Computed values

formula  symmetry  case  theory  remark  result
Mg2Hg2Se3Te  R3m, rhombohedral  under biaxial strain of +2% in the (11-20) plane  r2SCAN  -  lowest optical-branch frequency at the BZ center (negative for an imaginary mode) 19.30 1/cm
Rb2SrSnS4  I-42m, tetragonal  -  SevenNet-0+D3(BJ) (machine-learned potential)  -  lowest optical-branch frequency at the BZ center (negative for an imaginary mode) 54.07 1/cm
GaAl6BN8  F-43m, cubic  3 GPa  PBEsol  -  lowest optical-branch frequency at the BZ center (negative for an imaginary mode) 181.0 1/cm; directionally averaged lattice thermal conductivity κ_L at 300 K 51.26 W/m-K; isotropic average of the lattice thermal conductivity tensor at 300 K in the absence of isotopic disorder 52.84 W/m-K
Mn  R-3m  at 5 GPa  MEAM (force field)  -  lowest optical-branch frequency at the BZ center (negative for an imaginary mode) 78.20 1/cm
YNbO4 (yttrium orthoniobate)  I41/amd, tetragonal  -  PBEsol  -  lowest optical-branch frequency at the BZ center (negative for an imaginary mode) 83.02 1/cm; average electronic part of the relative permittivity 4.085; orientationally averaged refractive index in the long-wavelength limit 2.021; birefringence (n_e − n_o) 0.163
BaAu2GaGe  I-4m2  -  HSE06  -  lowest optical-branch frequency at the BZ center (negative for an imaginary mode) 55.55 1/cm
AuBiOTe  P4/nmm, tetragonal  in the AgBiOTe lattice  MACE-MPA-0 (machine-learned potential)  -  lowest optical-branch frequency at the BZ center (negative for an imaginary mode) -25.05 1/cm
ScMo2Al4  I4/mmm, tetragonal  -  PBEsol  -  lowest optical-branch frequency at the BZ center (negative for an imaginary mode) 138.5 1/cm; basal-plane resistivity due to electron-phonon scattering at 300 K 17.70 micro-ohm cm; ρ_c (phonon-limited, 300 K) 29.97 micro-ohm cm; dimensionless electron–phonon coupling λ_el-ph 0.254; electronic mean free path at T = 300 K 8.237 nm
Sn6SiC  P3m1, trigonal  under biaxial strain of +1.5% in the (0001) plane  GFN1-xTB (tight binding)  -  lowest optical-branch frequency at the BZ center (negative for an imaginary mode) -32.88 1/cm
BeCdGeS3O  P1  -2% biaxial strain in the (010) plane  r2SCAN  -  lowest optical-branch frequency at the BZ center (negative for an imaginary mode) 79.57 1/cm; average electronic part of the relative permittivity 5.268; orientationally averaged refractive index in the long-wavelength limit 2.295
Ru4NiPd3P4  P-43m, cubic  -  r2SCAN  -  lowest optical-branch frequency at the BZ center (negative for an imaginary mode) 90.93 1/cm
Ba2PtGa  R3m, rhombohedral  -  r2SCAN  -  lowest optical-branch frequency at the BZ center (negative for an imaginary mode) 43.14 1/cm
Pb6S5Se  C2/m, monoclinic  -  r2SCAN  -  lowest optical-branch frequency at the BZ center (negative for an imaginary mode) 24.00 1/cm
CsCO3  R-3c, rhombohedral  -  SevenNet-0 (machine-learned potential)  -  lowest optical-branch frequency at the BZ center (negative for an imaginary mode) 36.28 1/cm
LaNaSeTe  R-3m, rhombohedral  -  PBEsol  -  lowest optical-branch frequency at the BZ center (negative for an imaginary mode) 46.13 1/cm
SbRh3  Pm-3m, cubic  under biaxial strain of +2.4% in the (001) plane  HSE06  -  lowest optical-branch frequency at the BZ center (negative for an imaginary mode) 104.7 1/cm
BaAu2InSn  I-4m2, tetragonal  -  PET-MAD-S 1.6 (machine-learned potential)  -  lowest optical-branch frequency at the BZ center (negative for an imaginary mode) 47.68 1/cm
NaRuF6  R-3, rhombohedral  under biaxial strain of -1% in the (0001) plane  r2SCAN  -  lowest optical-branch frequency at the BZ center (negative for an imaginary mode) 85.26 1/cm
GeSi6C  P3m1, trigonal  under biaxial strain of +1% in the (0001) plane  PBEsol  -  lowest optical-branch frequency at the BZ center (negative for an imaginary mode) 62.15 1/cm
Co8Ru  I4/mmm  -  PBEsol  -  lowest optical-branch frequency at the BZ center (negative for an imaginary mode) 155.2 1/cm
HfTi2Ga  Pmmm, orthorhombic  -  PBEsol  -  lowest optical-branch frequency at the BZ center (negative for an imaginary mode) 121.3 1/cm; dimensionless electron–phonon coupling λ_el-ph 0.644; electronic mean free path at T = 300 K 2.527 nm
MnFeZn2  Fm-3m, cubic  -  PBEsol  -  lowest optical-branch frequency at the BZ center (negative for an imaginary mode) 194.4 1/cm
CoMn7  Fm-3m, cubic  -  HSE12  doubtful  lowest optical-branch frequency at the BZ center (negative for an imaginary mode) 64.39 1/cm
Ge4Se2STe  Cmmm, orthorhombic  -  SevenNet-l3i5 (machine-learned potential)  -  lowest optical-branch frequency at the BZ center (negative for an imaginary mode) -99.93 1/cm
Ba2NiZn  R3m, rhombohedral  -  PET-OMat-S (machine-learned potential)  -  lowest optical-branch frequency at the BZ center (negative for an imaginary mode) 43.63 1/cm
BaSr5SSe3Te2  Cm, monoclinic  -2.4% [100] uniaxial strain  PBEsol  -  lowest optical-branch frequency at the BZ center (negative for an imaginary mode) 47.44 1/cm
CdAuGa  Pnma, orthorhombic  -  SevenNet-l3i5 (machine-learned potential)  -  lowest optical-branch frequency at the BZ center (negative for an imaginary mode) 29.05 1/cm
Nb2Cr  I4/mcm, tetragonal  -  HSE06  -  lowest optical-branch frequency at the BZ center (negative for an imaginary mode) -153.3 1/cm
Hf2HgI2Br2  C2/m  on the lattice of Ti2HgI2Br2  PBEsol  -  lowest optical-branch frequency at the BZ center (negative for an imaginary mode) 16.80 1/cm
KGdTe2  R-3m, rhombohedral  +1.6% [0001] uniaxial strain  r2SCAN  -  lowest optical-branch frequency at the BZ center (negative for an imaginary mode) 84.54 1/cm
Zn4Te3O  P-43m, cubic  -  r2SCAN  -  lowest optical-branch frequency at the BZ center (negative for an imaginary mode) 64.45 1/cm
Ag2ZnIn  Cmmm, orthorhombic  -  r2SCAN  -  lowest optical-branch frequency at the BZ center (negative for an imaginary mode) 20.84 1/cm